When a freestanding sheet of carbon (Fmmm, orthorhombic) (layer count 4) is calculated with PBE (remark: doubtful: it includes the strain energy of another functional's geometry), the cleavage energy is -0.09 J/m².

When a freestanding sheet of Cl1 In1 S4 Sb2 (C2/m, monoclinic) (number of layers: 1) is calculated with PBE+D3(BJ), the cleavage energy is 0.50 J/m².

We ran rev-vdW-DF2 on a sheet of B3P2N (Cmcm) (1 layer) and found that its cleavage energy is 0.38 J/m².

When a freestanding sheet of Bi4 Se3 Te3 (P2/m, monoclinic) (layer count 2) is calculated with LDA, the cleavage energy is 0.33 J/m².

When a freestanding sheet of 24H-cadmium iodide (P3m1, trigonal) (layer count 2) is calculated with optB88-vdW, the cleavage energy is 0.25 J/m².

When a freestanding sheet of Bi1 Sb1 Te3 (R3m, rhombohedral) (layer count 2) is calculated with MACE-MPA-0+D3(BJ) (machine-learned potential), the cleavage energy is 0.50 J/m².

We ran PET-OMAD-S+D3(BJ) (machine-learned potential) on a sheet of ScNbP2Br2 (Pm) (2 layers) and found that its cleavage energy is 0.68 J/m².

When a sheet of SnGeS4 (P2/m) (2 layers) is calculated with LDA (VWN) (remark: doubtful: it includes the strain energy of another functional's geometry), the cleavage energy is 0.18 J/m².